Computed values

At the DFT-r2SCAN level, Nb3Li2Si4 [Amm2, no. 38] shows a total spin moment of 0.00 μB per formula unit.
According to DFT-r2SCAN, Ti2Ir6B [Fm-3m] has a net moment per formula unit of 0.00 μB.
At the DFT-PBEsol level, MoNiBa2Se6 [Fm-3m, no. 225] (remark: doubtful; another spin order may be lower) shows a net magnetic moment of 1.38 μB/formula unit.
According to DFT-r2SCAN, Al2Ga3Mn5Li2 [P4/mmm, no. 123] has a net magnetic moment of 0.00 μB per formula unit.
At the DFT-r2SCAN level, SnGa2Sc5 [I4/mcm, no. 140] shows a total magnetic moment of 0.83 μB/formula unit.
According to PBEsol+SOC, PuCo2 [Fd-3m] (remark: doubtful: the run may have ended in a false, metastable or unconverged electronic or spin state) has a magnetic moment per formula unit of 0.01 μB.
At the r2SCAN+rVV10 level, NiAs-type CoSe (remark: the magnetic order is undecided) shows a magnetic moment of 1.37 μB/formula unit.
According to DFT-HSE06, Ga5RuU [P4/mmm, no. 123] (remark: not the ground state; doubtful: the run may have ended in a false, metastable or unconverged electronic or spin state) has a total spin moment per formula unit of 2.19 μB.